First-principles data

We ran HSE06 on the Be$_{In}$-N$_{P}$ associate in InP and found that its binding energy E$_b$ for p-type limit, E$_F$ = E$_v$ (> 0 is attractive) is 0.40 eV, its binding energy E$_b$ for E$_F$ = E$_v$ + E$_g$/2 (> 0 is attractive) is -0.14 eV, its binding energy E$_b$ for n-type limit, E$_F$ = E$_c$ (> 0 is attractive) is -0.14 eV and its binding energy E$_b$ for neutral pair from neutral constituents (> 0 is attractive) is -0.14 eV.
We ran r2SCAN on K$_2$SrZn$_2$H$_8$ (space group R$\bar{3}$m) and found that its conduction-band effective mass is 0.83 m0.
When Na$_3$V(BO$_3$)(PO$_4$) (space group P2$_1$/m) is calculated with r2SCAN+SOC, the magnetic polarization J (spin only) is 0.15 T.
When NbNiSi$_2$ (space group P4/nmm) is calculated with r2SCAN, the number of electrons in occupied 4d states per Nb atom is 4.6, the occupied Nb 4d band centre relative to E$_F$ is -2.79 eV, the number of electrons in occupied 3d states per Ni atom is 8.8, the occupied Ni 3d band centre relative to E$_F$ is -2.57 eV, the number of electrons in occupied 3p states per Si atom is 2.8 and the occupied Si 3p band centre relative to E$_F$ is -4.01 eV.
When SrRhF$_6$ (space group R$\bar{3}$) is calculated with HSE06 (remark: doubtful: it relaxed to a cell whose proportions differ from the given one's by over 8%), the bulk modulus B$_0$ is 6 GPa.
When ZnGa$_6$Al$_{12}$ (space group R$\bar{3}$) is calculated with r2SCAN, the volume-normalised absorption cross-section of a small spherical particle in water over 400–700 nm is 3.4 μm²/μm³ and the volume-normalised absorption cross-section of a small spherical particle in water over 700–1350 nm is 1.0 μm²/μm³.
We ran PBEsol on Cs2LiGaF6 (space group Fm-3m) and found that its lowest ω$_{opt}$(Γ) (< 0 if imaginary) is -57.74 1/cm, its average high-frequency dielectric constant is 2.482, its long-wavelength refractive index n$_∞$ averaged over polarisation directions is 1.575 and its optical birefringence (extraordinary minus ordinary) is 0.000.
When a Fd$\bar{3}$m MgCu$_2$(100)/P4$_2$/nmc ZrO$_2$(001) stack is calculated with r2SCAN+rVV10 with HSE06 band edges (remark: this method failed a lab check: a barrier's change between two metals on one substrate), the Φ$_{Bn}$ is 0.869 eV and the Φ$_{Bp}$ is 4.82 eV.